Computed values

Compound	Space group	System	Method	Remark	Result
Ca4LaTe5	I4/mmm	-	r2SCAN+rVV10	-	N_3d(E_F) of Ca in states/(eV·Ca atom) 0.12; N_5d(E_F) of La in states/(eV·La atom) 1.01; N_4f(E_F) of La in states/(eV·La atom) 0.15; N_5s(E_F) of Te in states/(eV·Te atom) 0.001; N_5p(E_F) of Te in states/(eV·Te atom) 0.025
ScCuAu4Zn2	R-3m	-	DFT (r2SCAN)	-	mean net atomic charge of Sc from Bader analysis 1.68 e; mean net atomic charge of Cu from Bader analysis 0.36 e; mean net atomic charge of Au from Bader analysis -0.76 e; mean net atomic charge of Zn from Bader analysis 0.50 e
SrCdBiF	P4/nmm	-	hybrid DFT (HSE06)	without LO-TO splitting	top zone-centre optical mode 215 cm^-1
Hg2MgTe3 (010) surface	Cc	top layer MgHgTe2, then Hg2Te2, from the bulk band edges	hybrid DFT (HSE06)	-	E_vac − E_CBM 4.48 eV
K2LaNb6Cl18	R-3	-	hybrid DFT (HSE06)	-	calculated bandgap energy 0.89 eV
Sc2B	Cmcm	-	DFT (r2SCAN)	-	magnetization M 0.00 μB/atom
Sr4Ba2As3F2	I4/mmm	-	r2SCAN+rVV10	-	imaginary part of the interband dielectric function at 0.5 eV 2.0; imaginary part of the interband dielectric function at 0.75 eV 1.2; imaginary part of the interband dielectric function at 1 eV 2.7; imaginary part of the interband dielectric function at 1.25 eV 4.0; imaginary part of the interband dielectric function at 1.5 eV 2.8; imaginary part of the interband dielectric function at 2 eV 2.4
Ta3TiSi2 (100) surface	Cmmm	-	DFT (r2SCAN)	-	electron work function 4.58 eV
CeKBr3	C2/m	-	r2SCAN+U shifted to the HSE06 gap	-	refractive index n along [010] at λ = 589 nm 1.48; refractive index (589 nm, nearly ⊥ bc plane) 1.90; refractive index at 589 nm at 3° to the c axis 2.86
NpU2Rb3O9	P-3m1	-	DFT (r2SCAN)	-	electron density-of-states effective mass 9.3 m_e; effective density of states in the conduction band at room temperature 7.1e+20 cm⁻³; separation between the lowest conduction band and the next one of the same spin 0.09 eV; hole density-of-states effective mass 30 m_e; hole effective density of states (Nv) at room temperature 4.2e+21 cm⁻³; energy separation to the next valence band of the same spin 0.00 eV
GaGdO3	R-3c	-	DFT (r2SCAN)	-	formation enthalpy -2.90 eV/atom
Ta2InBiO8	P-1	evaluated at temperature T = 300 K	DFT (r2SCAN)	-	frequency below which phonons contribute 50% of κ_L in 100 nm grains 68 cm^-1; frequency below which phonons contribute 90% of κ_L in 100 nm grains 337 cm^-1